{"formula": "tetragonal Pd8Co", "sg": "I4/mmm", "xc": "hybrid DFT (HSE06)", "atomic volume [A^3/atom]": 14.8}